Simulation summary

Ba3IrO6 (space group C2/m) by r²SCAN => total spin moment 0.00 μB per formula unit
LiDy4MnCd2 (space group R-3m, #166) by PBE (remark: another spin order may be lower) => total spin moment 21.90 μB per formula unit
GdSi (space group Pnma, #62) by rVV10 (remark: in its own antiferromagnetic order) => total spin moment 0.00 μB per formula unit
LiBeSb (space group P6_3mc, #186) by HSEsol => total spin moment 0.00 μB per formula unit
TiPd2 (space group Immm, #71) by r²SCAN => total spin moment 0.00 μB per formula unit
Li2MnGeCl6 (space group R3, #146) by r²SCAN+U => total spin moment 0.00 μB per formula unit
K2InAlSe4 (space group I-4, #82) by r²SCAN => total spin moment 0.00 μB per formula unit
Y3RuAs2 (space group P-3m1, #164) by r²SCAN (remark: the magnetic order is undecided) => total spin moment 0.00 μB per formula unit
Lu2SnO (space group Cmcm) by HSEsol => total spin moment 0.00 μB per formula unit
BaScBi (space group I4/mmm) by r²SCAN+rVV10 => total spin moment 0.9 μB per formula unit
Mg(HF2)2 (space group P4/nbm, #125) by r²SCAN+rVV10 => total spin moment 0.00 μB per formula unit
FeBiO4 (space group Cmmm) by r²SCAN+rVV10 (remark: other calculations of this phase find no net moment) => total spin moment 4.95 μB per formula unit
NbS4 (space group C2/c) by HSEsol => total spin moment 0.00 μB per formula unit
MgMnAlH6 (space group P4/nmm, #129) by r²SCAN => total spin moment 0.00 μB per formula unit
RhTeBr (space group Pnma) by r²SCAN => total spin moment 0.00 μB per formula unit
TiTaCo2Ni4 (space group Pmm2) by r²SCAN (remark: another spin order may be lower) => total spin moment 2.50 μB per formula unit
ZnCuMo2O8 (space group P-1, #2) by MS0 (remark: another spin order may be lower) => total spin moment 1.00 μB per formula unit
LiAlAs2O7 (space group C2, #5) by HSE06 => total spin moment 0.00 μB per formula unit
KUS3 (space group Pnma, #62) by r²SCAN => total spin moment 0.00 μB per formula unit
Y3AlO6 (space group Cmc2_1, #36) by r²SCAN => total spin moment 0.00 μB per formula unit
FeSi2 (space group Fmmm, #69) by r²SCAN => total spin moment 0.00 μB per formula unit
YPaAs3 (space group P4/nmm, #129) by r²SCAN => total spin moment 0.00 μB per formula unit
MgHgMn2Te4 (space group R3m, #160) by HLE17 (remark: not the ground state) => total spin moment 10.0 μB per formula unit
BiAsO3 (space group Cc, #9) by r²SCAN+rVV10 => total spin moment 0.00 μB per formula unit